Simulation summary

At the DFT-PBEsol level, Pb2SnS2Te (P3m1) shows a unit cell volume (6 atoms) of 163.2 Å³.
At the GFN1-xTB (tight binding) level, CuPt-type InAlP₂ shows a unit cell volume (hexagonal axes, 12 atoms) of 285.5 Å³.